Computed values

## Cs3SmP2S8 (P2_1/c)
r2SCAN+rVV10 shifted to the HSE06 gap results
remark: 4f levels left out
threshold energy for direct absorption of 1 per micrometer: 3.76 eV
theoretical absorption edge offset above Eg: 0.54 eV
threshold energy for direct absorption of 10 per micrometer: 4.54 eV
linear absorption coefficient (direct transitions, 589 nm): 0.00 per μm
ideal PCE at 0.5 μm absorber thickness (direct transitions only): 0.6 %

## AgZn2F5 (Cmcm)
r2SCAN shifted to the HSE06 gap results
threshold energy for direct absorption of 1 per micrometer: 4.67 eV
theoretical absorption edge offset above Eg: 1.24 eV
threshold energy for direct absorption of 10 per micrometer: 6.69 eV
linear absorption coefficient (direct transitions, 589 nm): 0.00 per μm
ideal PCE at 0.5 μm absorber thickness (direct transitions only): 0.1 %